First-principles data

Calculations on MgInCrS4 [Imma, no. 74] with r2SCAN yield an energy above the convex hull of 24 meV atom⁻¹, a cohesive energy of the solid of 3.90 eV per atom and a theoretical density of 3.67 g/cm^3.

With r2SCAN+U, we obtain for Zn2Ta2VO8 [C2/c] an energy above the convex hull of 21 meV atom⁻¹, a theoretical density of 7.55 g/cm^3 and a SOC-corrected formation energy of -2.609 eV per atom.

Calculations on ZnMnF5 [C2/c, no. 15] with r2SCAN+U yield an energy above the convex hull of 34 meV atom⁻¹ and a theoretical density of 4.04 g/cm^3.

Calculations on CsRbSb2O4 [C2, no. 5] with r2SCAN yield an energy above the convex hull of 7 meV atom⁻¹, a cohesive energy of the solid of 3.86 eV per atom, a theoretical density of 4.78 g/cm^3 and a SOC-corrected formation energy of -1.620 eV per atom.

With r2SCAN, we obtain for RbKF2 [R-3m, no. 166] an energy above the convex hull of 5 meV atom⁻¹, a cohesive energy of the solid of 3.73 eV per atom and a theoretical density of 3.29 g/cm^3.

With r2SCAN, we obtain for Gd4Au2O9 [Pbcn, no. 60] an energy above the convex hull of 1 meV atom⁻¹, a cohesive energy of the solid of 5.85 eV per atom, a theoretical density of 9.37 g/cm^3 and a SOC-corrected formation energy of -2.627 eV per atom.

Calculations on NaSF5 [Pnma, no. 62] with r2SCAN yield an energy above the convex hull of 60 meV atom⁻¹, a cohesive energy of the solid of 3.26 eV per atom and a theoretical density of 2.55 g/cm^3.

Calculations on Hg3RuO2F6 [P-3m1, no. 164] with r2SCAN+rVV10 yield an energy above the convex hull of 104 meV atom⁻¹, a cohesive energy of the solid of 3.11 eV per atom, a theoretical density of 7.05 g/cm^3 and a SOC-corrected formation energy of -1.437 eV per atom.

Calculations on SrSnO3 [P21/m, no. 11] with r2SCAN yield an energy above the convex hull of 153 meV atom⁻¹, a cohesive energy of the solid of 5.04 eV per atom, a theoretical density of 5.06 g/cm^3 and a SOC-corrected formation energy of -2.325 eV per atom. In experiments on SrSnO3 (orthorhombic, Pnma), the density is 6.56 g/cm³ (powder, X-ray density).

With r2SCAN+rVV10, we obtain for La6OsCl10 [P-1, no. 2] an energy above the convex hull of 29 meV atom⁻¹, a cohesive energy of the solid of 5.08 eV per atom, a theoretical density of 4.59 g/cm^3 and a SOC-corrected formation energy of -2.309 eV per atom.

Calculations on Zn2(SeO4)(TeO3) [P21, no. 4] with r2SCAN yield an energy above the convex hull of 38 meV atom⁻¹, a cohesive energy of the solid of 3.70 eV per atom, a theoretical density of 4.98 g/cm^3 and a SOC-corrected formation energy of -1.183 eV per atom.

With r2SCAN, we obtain for AgMo2SbO8 [I-4, no. 82] an energy above the convex hull of 71 meV atom⁻¹, a cohesive energy of the solid of 4.97 eV per atom, a theoretical density of 5.88 g/cm^3 and a SOC-corrected formation energy of -1.678 eV per atom.

With r2SCAN+rVV10, we obtain for RbMgScCl6 [P-31c] an energy above the convex hull of 15 meV atom⁻¹, a cohesive energy of the solid of 4.03 eV per atom and a theoretical density of 2.34 g/cm^3.

Calculations on CsLi3(NO3)4 [R32] with r2SCAN yield an energy above the convex hull of 70 meV atom⁻¹, a cohesive energy of the solid of 3.90 eV per atom and a theoretical density of 2.72 g/cm^3.

Calculations on Hg2CdSeS2 [Cmc21] with r2SCAN+rVV10 yield an energy above the convex hull of 43 meV atom⁻¹, a cohesive energy of the solid of 2.33 eV per atom, a theoretical density of 6.86 g/cm^3 and a SOC-corrected formation energy of -0.391 eV per atom.

Calculations on Rb4P3 [Cmcm, no. 63] with r2SCAN+rVV10 yield an energy above the convex hull of 1 meV atom⁻¹, a cohesive energy of the solid of 2.50 eV per atom and a theoretical density of 3.15 g/cm^3.